DFT results

r²SCAN+rVV10 predicts that LiGeSbF6 (space group P3) has an energy per unit area required to peel a layer from the bulk of 23.5 meV Å⁻², an exfoliation energy per atom of 71 meV/atom, an interlayer binding energy without relaxation of the isolated layer of 36.6 meV Å⁻² and a vacuum level shift ΔE_vac across the layer of 1.91 eV.

r²SCAN+rVV10 predicts that SiSe (space group C2, no. 5) has an energy per unit area required to peel a layer from the bulk of 13.7 meV Å⁻², an exfoliation energy per atom of 57 meV/atom, an ionization potential of the 2D sheet of 4.46 eV and a 1L electron affinity of 3.99 eV.

r²SCAN+rVV10 gives MgAsS₃ (space group C2/m, no. 12) an energy per unit area required to peel a layer from the bulk of 15.7 meV Å⁻², an exfoliation energy per atom of 52 meV/atom, an ionization potential of the 2D sheet of 6.96 eV, a 1L electron affinity of 4.40 eV and a vertical distance between the top and bottom atoms of a layer of 3.33 Å.

r²SCAN+D4 predicts that Ta₂Mo₂O₁₁ (space group R-3m, no. 166) has an energy per unit area required to peel a layer from the bulk of 28.51 meV Å⁻².

r²SCAN+rVV10 predicts that rhombohedral Sb (space group R-3m, no. 166) has an energy per unit area required to peel a layer from the bulk of 23.2 meV Å⁻² and an exfoliation energy without dispersion correction of 8.9 meV Å⁻².

r²SCAN+rVV10 predicts that MnSi₂Te₄ (space group R-3m, no. 166) has an energy per unit area required to peel a layer from the bulk of 20.8 meV Å⁻².

r²SCAN+rVV10 gives CsBi₂CuBr₈ (space group P-1, no. 2) an energy per unit area required to peel a layer from the bulk of 8.8 meV Å⁻², an exfoliation energy per atom of 53 meV/atom and an ionization potential of the 2D sheet of 6.30 eV.

r²SCAN+rVV10 predicts that Ge₃As₂P (space group C2/m, no. 12) has an energy per unit area required to peel a layer from the bulk of 18.8 meV Å⁻², an exfoliation energy per atom of 64 meV/atom, an ionization potential of the 2D sheet of 5.66 eV and a 1L electron affinity of 3.82 eV.

r²SCAN+rVV10 gives Cr₂ZrO₈ (space group P-3m1, no. 164) an energy per unit area required to peel a layer from the bulk of 24.1 meV Å⁻² and an exfoliation energy without dispersion correction of 8.08 meV Å⁻².

r²SCAN+rVV10 predicts that PtRhTe₃ (space group P6₃mc, no. 186) has an energy per unit area required to peel a layer from the bulk of 40.3 meV Å⁻² and an exfoliation energy without dispersion correction of 17.0 meV Å⁻².

r²SCAN+rVV10 predicts that IrSBr (space group Pmmn, no. 59) has an energy per unit area required to peel a layer from the bulk of 17.3 meV Å⁻², an exfoliation energy per atom of 48 meV/atom and an ionization potential of the 2D sheet of 5.54 eV.

r²SCAN+rVV10 predicts that GaAlS₃ (space group R3m, no. 160) has an energy per unit area required to peel a layer from the bulk of 24.6 meV Å⁻².